Within r²SCAN+rVV10, bismuth selenobromide in No. 62 is found to have a field gradient Vzz at Br of -17.40 10²¹ V/m², an asymmetry η of the gradient at Br of 0.42, a quadrupole resonance frequency of ⁷⁹Br of 66.9 MHz and a quadrupole coupling of ⁷⁹Br of 129.9 MHz.